First-principles data

formula & space group & system & theory & remark & surface energy [J/m²] \\
\hline
(20-3)-oriented WTi3 surface & P2_1/m & top layer WTi3, then WTi3 & r2SCAN & - & 2.23 \\
(0001)-oriented Bi2AgPt surface & P-3m1 & - & r2SCAN+rVV10 & - & 0.89 \\
AuBe5-type ZrNi5 & F-43m & (110) surface & r2SCAN & - & 2.38 \\
SrAl2O4 & P21 & (10-2) surface & r2SCAN & - & 1.45 \\
(100)-oriented Al16Zn8Li16Se39 surface & P1 & - & r2SCAN+rVV10 & - & 0.74 \\
Si2ON2 & Cmc21 & (110) surface & r2SCAN+rVV10 & - & 2.17 \\
(100)-oriented TaZr2Si2 surface & P4/mbm & 6.8-Å-thick slab & r2SCAN+SOC & doubtful: it includes the strain energy of another functional's geometry & 2.69 \\
(010)-oriented HgK2Cl4 surface & C2/m & 4.2-Å-thick slab & HSE06 & - & 0.07 \\
(11-20)-oriented RuNb2 surface & P-3m1 & 4.5-Å-thick slab & MS-PBEl & doubtful: it includes the strain energy of another functional's geometry & 2.40 \\
(010)-oriented Al5Ru6Ti surface & Cmmm & 19.0-Å-thick slab & r2SCAN & - & 2.41 \\
WAs14O24 & P1 & (010) surface & r2SCAN & - & 0.08 \\
AgInCr4S8 & F-43m & (100) surface & r2SCAN & - & 0.62 \\